Computed values

## In0.38Ga0.32Zn0.3O1.35 glass
r²SCAN with HSE06's shift results
remark: a learned potential made the glass
refractive index at 633 nm: 2.049

## Zn0.46In0.31Al0.23O1.27 glass
r²SCAN with HSE06's shift results
remark: a learned potential made the glass
refractive index at 633 nm: 1.971

## In0.58Zn0.25Si0.17O1.46 glass
r²SCAN with HSE06's shift results
remark: a learned potential made the glass
refractive index at 633 nm: 1.971

## Zn0.49Ga0.34In0.17O1.25 glass
r²SCAN with HSE06's shift results
remark: a learned potential made the glass
refractive index at 633 nm: 2.006

## silicon-nitrogen-hydrogen glass (40 at.% Si, 30 at.% N and 30 at.% H, 2.287 g/cm3)
r²SCAN with HSE06's shift results
remark: a learned potential made the glass; this method failed a lab check: refractive index
refractive index at 633 nm: 2.354

## Si–H glass (51 at.% Si and 49 at.% H, 1.983 g/cm3)
r²SCAN with HSE06's shift results
remark: a learned potential made the glass; this method failed a lab check: refractive index
refractive index at 633 nm: 3.156

## C0.28N0.27Si0.26B0.19 glass (2.899 g/cm3)
r²SCAN with HSE06's shift results
remark: a learned potential made the glass; this method failed a lab check: refractive index
refractive index at 633 nm: 2.580

## amorphous Zn50Ga33In17 oxide
r²SCAN with HSE06's shift results
remark: a learned potential made the glass
refractive index at 633 nm: 2.007

## amorphous Ga50In50 oxide
r²SCAN with HSE06's shift results
remark: a learned potential made the glass
refractive index at 633 nm: 2.009

## In0.85Sn0.15O1.57 glass
r²SCAN with HSE06's shift results
remark: a learned potential made the glass
refractive index at 633 nm: 2.156

## Zn0.55Sn0.45O1.45 glass
r²SCAN with HSE06's shift results
remark: a learned potential made the glass
refractive index at 633 nm: 2.077

## Sn0.66Ga0.34O1.83 glass
r²SCAN with HSE06's shift results
remark: a learned potential made the glass
refractive index at 633 nm: 2.022